Calculated properties

## Mg2SnSe4 [Pnma], (010) surface, ending in half a plane of MgSe2 over MgSnSe2, from the bulk band edges
HSE06 results
surface electron affinity χ: 3.75 eV

## Bi3O2Se3 [I4/mmm], (001) surface, ending in Se over Bi, from the bulk band edges
r²SCAN+rVV10 results
surface electron affinity χ: 4.48 eV

## Sr2Pt3O8 [R-3m], (20-25) surface, ending in Sr over 4 O, from the bulk band edges
HSE06 results
surface electron affinity χ: 2.53 eV

## CaHOF [Pmn21], (010) surface, 11.1 Å film
HISS results
surface electron affinity χ: 1.11 eV

## wurtzite-derived Zn2PN3, (110) facet, terminated by a half layer of Zn over N, from the bulk band edges
r2SCAN results
surface electron affinity χ: 2.80 eV

## PtZnMgO4 [Imma], (101) facet, terminated by a half layer of Mg over Zn, from the bulk band edges
r2SCAN results
surface electron affinity χ: 2.68 eV

## MnSb2O4 [P42/mbc], (110) surface, ending in O over Sb and O, from the bulk band edges
r²SCAN+U results
surface electron affinity χ: 3.78 eV

## C20H12FeN8Pd [P-1], (001) facet, terminated by 2 H over N, from the bulk band edges
r²SCAN+rVV10 results
surface electron affinity χ: 3.33 eV

## anti-Ruddlesden–Popper Ba4As2O [I4/mmm], (001) facet, terminated by Ba over As, from the bulk band edges
r²SCAN+rVV10 results
surface electron affinity χ: 2.31 eV

## TaBa2Li3N4 [C2/c], (100) facet, terminated by Li over Ba, from the bulk band edges
HSE06 results
surface electron affinity χ: -0.34 eV

## Al5C3N [P6_3/mmc], (10-12) facet, terminated by a half layer of Al over Al, a half layer of N, C, a half layer of Al and Al, from the bulk band edges
r2SCAN results
surface electron affinity χ: 2.17 eV

## Ge2Si [P2/m], (001) facet, 9.7 Å film, hydrogen-capped
r2SCAN results
surface electron affinity χ: 3.55 eV